DFT results

crystal & space group & functional & result \\
\hline
Cu2MnGeS4 & I-42m, No. 121 & HSE06 & volume of the unit cell 310.4 Å³; number of formula units Z 2 \\
Fe2Al & I4/mmm, No. 139 & PET-OMat-S (machine-learned potential) & volume of the unit cell (Z = 2) 72.34 Å³ \\
SrNi4Cu8 & I4/mmm & r²SCAN & volume of the unit cell (Z = 2) 335.1 Å³ \\
Cr3Si-type Zr3Hg & - & PBEsol & volume of the unit cell 168.0 Å³; number of atoms in the cell 8; volume per atom 21.00 Å³ \\
BaMnP2O7 & P-1, No. 2 & r²SCAN & volume of the unit cell 291.3 Å³; number of atoms in the cell 22 \\
SrHOCl & P63mc, No. 186 & SCAN+rVV10 & volume of the unit cell 145.4 Å³; number of atoms in the cell 8; volume per atom 18.18 Å³ \\
AgSn2As2 & R-3m, No. 166 & r²SCAN & volume of the unit cell (hexagonal axes, 15 atoms) 357.7 Å³ \\
Zr2PdH2 & I4/mmm, No. 139 & HSE06 & volume of the unit cell 128.9 Å³; number of atoms in the cell 10; volume per atom 12.89 Å³ \\
CrP & P63/mmc, No. 194 & PBE & volume of the unit cell (Z = 2) 49.40 Å³ \\
β-Si3N4 & P63/m, No. 176 & PET-OMat-S (machine-learned potential) & volume of the unit cell (Z = 2) 148.6 Å³ \\
Na2ScInBr6 & R3, No. 146 & LDA & volume of the unit cell (hexagonal axes) 865.1 Å³; number of formula units Z 3 \\
Ba3SrCa2Tc2O12 & P-4, No. 81 & PBEsol & volume of the unit cell (20 atoms) 281.0 Å³ \\
MnAl & Pm-3m, No. 221 & PBE & volume of the unit cell 25.61 Å³; number of formula units Z 1; volume per atom 12.81 Å³ \\
Ba2SrCl6 & P-62m, No. 189 & PET-OMAD-S+D3(BJ) (machine-learned potential) & volume of the unit cell 232.0 Å³; number of atoms in the cell 9 \\
La2GeI2 & R-3m, No. 166 & r²SCAN & volume of the unit cell (hexagonal axes) 587.0 Å³; number of atoms in the cell 15 \\
MnCH3PO3·H2O & Pmn21 & r2SCAN+U+rVV10 & volume of the unit cell 239.5 Å³; number of atoms in the cell 24 \\
LaAuGa5 & P4/mmm, No. 123 & r²SCAN & volume of the unit cell 144.1 Å³; number of formula units Z 1 \\
NaAg2TaTe4 & P-42m & r2SCAN+rVV10 & volume of the unit cell (Z = 1) 300.7 Å³ \\
bcc Rb & - & PBE+D3 & volume of the unit cell 171.2 Å³; number of atoms in the cell 2 \\
Cs2TiGe3O9 & P63/m, No. 176 & PBE & volume of the unit cell (30 atoms) 489.3 Å³ \\
Y3Rh & Pnma, No. 62 & r²SCAN & volume of the unit cell (Z = 4) 436.3 Å³; volume per atom 27.27 Å³ \\
Hf2CrIn & P4/mmm, No. 123 & PET-OMat-S (machine-learned potential) & volume of the unit cell (Z = 1) 77.22 Å³; volume per atom 19.30 Å³ \\
Ca12SiGe3O4 & Pmm2 & PBEsol & volume of the unit cell 409.3 Å³; number of formula units Z 1 \\
VMnP & Pnma, No. 62 & r2SCAN+rVV10 & volume of the unit cell (12 atoms) 142.2 Å³; volume per atom 11.85 Å³ \\